When cubic AgRhSm2 (Fm-3m, No. 225) is calculated with r2SCAN (remark: 4f moments left out), the net magnetic moment is 0.00 μB/atom. When monoclinic Br4Cl2Rb2U (C2/m, No. 12) is calculated with r²SCAN+U, the net magnetic moment is 0.22 μB/atom.